First-principles data

According to r2SCAN+rVV10, Na(HNO3)3(NO3) (space group R3) has a unit cell volume (hexagonal axes, Z = 3) of 700.8 Å³ and a volume per atom of 11.68 Å³.
At the r2SCAN+D4 level, Cu2ZnGeSe4 (space group I-4) shows a unit cell volume of 344.0 Å³ and a number of atoms in the cell of 16.
According to r²SCAN, cubic LuHO (space group F-43m, no. 216) has a unit cell volume (Z = 4) of 136.0 Å³.
At the GGA-PBEsol level, Hf3Co2In3 (space group P-62m) shows a unit cell volume (8 atoms) of 143.7 Å³.
According to GGA-PBE, rhombohedral gallium aluminum oxide (GaAl3O6) (space group R-3, no. 148) has a unit cell volume (hexagonal axes) of 545.2 Å³ and a number of formula units Z of 6.
According to GGA-PBEsol, tetragonal Sr2Ag2SiGe (space group P4mm, no. 99) has a unit cell volume of 143.5 Å³ and a number of formula units Z of 1.
According to MACE-MPA-0 (machine-learned potential), trigonal intermetallic Ta3Mn8Hg (space group P3m1, no. 156) has a unit cell volume (Z = 1) of 160.0 Å³.
According to GGA-PBEsol, TiSn2GeO8 (space group P-1) has a unit cell volume of 132.3 Å³ and a number of formula units Z of 1.